Calculated properties

NaGaTe2 in I4/mcm was studied in r2SCAN+rVV10, where its ρ equals 5.08 g/cm^3, its E_hull (compound itself excluded from the hull) equals -2 meV/atom and its cohesive energy equals 2.99 eV/atom.
3R-MoSe2 in R3m, #160 (ε_[0001] = +1%, uniaxial) was studied in HLE17 (remark: doubtful), where its me* equals 0.77 m0. As measured, MoSe2 (P63/mmc) has an electron mass of 0.8 m_e (monolayer).
Within r2SCAN+U, Ni2Mo3O8 in P63mc, #186 (remark: without LO-TO splitting) is found to have a highest phonon wavenumber at q = 0 (without LO–TO splitting) of 837 cm-1.
LiAsO3 in C2/c, #15 (calculated at 300 K) was studied in DFT (r2SCAN), where its median group velocity vg of the heat carriers equals 2.9 km/s.
NiTe6O13 in R-3, #148 was studied in r2SCAN+U, where its average on-site harmonic force constant for nickel equals 144 N/m, its average on-site harmonic force constant for tellurium equals 391 N/m and its average on-site harmonic force constant for oxygen equals 195 N/m.
Within PBEsol+U, AgCuCl6 in R-3, #148 is found to have a density of states within about 0.2 eV of the Fermi energy of 0.911 states/eV per atom.
La3HfSb5 in P63/mcm, #193 was studied in r2SCAN+rVV10, where its formation energy equals -1.22 eV/atom.
Fm-3m PbSe(110) on F-43m ZnTe(110) was studied in r2SCAN+rVV10 with HSE06 band edges, where its conduction band offset ΔEc (positive if lower in ZnTe) equals -1.64 eV.
Hf on Si's site next to Si on N's site in β-Si3N4 in P63/m was studied in PBE0 (remark: Hf_Si–Si_N(+3) may not be converged), where its (1+/3+) thermodynamic transition level above the valence band edge equals 2.01 eV.
Within Boltzmann equation in r2SCAN, B-type Lu2O3 is found to have a r2SCAN BTE coherent share of κ_lat at 300 K of 9.06 %, a ratio of largest to smallest principal lattice thermal conductivity at 300 K from the phonon Boltzmann equation at the r²SCAN level of 1.42, a 300 K lattice thermal conductivity (LTC) in the lowest-κ direction from r2SCAN Boltzmann transport calculations of 4.31 W/mK, an average relative linewidth ⟨Γ/ω⟩ at 300 K from the r2SCAN phonon Boltzmann equation of 2.96 % and an average κL (r2SCAN, 300 K) of 4.99 W/mK. As measured, Lu2O3 (bixbyite, Ia-3) has a thermal conductivity of 12.5 W/(m K) (298 K).
A W_Ca center in SrCaGaSi in Amm2, #38 (substitution level 1/7) was studied in DFT-PBEsol (remark: doubtful: it relaxed to a cell whose proportions differ from the given one's by over 8%), where its substitution energy equals 3.89 eV.
HfN(100) on KTbS2(10-11) was studied in r2SCAN+rVV10 (remark: this method failed a lab check: work of separation), where its work of interfacial separation equals 0.65 J/m².
ScHfTi2As2 in I4mm, #107 was studied in DFT (r2SCAN), where its K0 equals 131 GPa.
Electrons in AlSiS in R-3m was studied in r2SCAN + spin-orbit coupling (remark: The undoped crystal's own electrons and holes change the coefficient by 10 μV/K or more up to 10¹⁸ per cm³ at 900 K, and the second set's often at heavier doping and lower temperature too. Those values hang on the gap, and on giving electrons and holes the same relaxation time. r2SCAN usually makes a gap too narrow. HSE06 gives these bands a gap of 1.47 eV), where its thermoelectric power at 600 K and a carrier density of 1e+18 cm⁻³ equals -635 uV/K, its thermoelectric power at 600 K and a carrier density of 1e+19 cm⁻³ equals -437 uV/K, its thermoelectric power at 600 K and a carrier density of 1e+20 cm⁻³ equals -242 uV/K and its thermoelectric power at 600 K and a carrier density of 1e+21 cm⁻³ equals -79 uV/K.
Within r2SCAN+rVV10, Rb2NbBr8 in C2/m, #12 is found to have a formation energy of -1.19 eV/atom.
HgCrPuO6 in C2/c, #15 was studied in r2SCAN+U, where its volume per atom equals 13.9 Å³ per atom.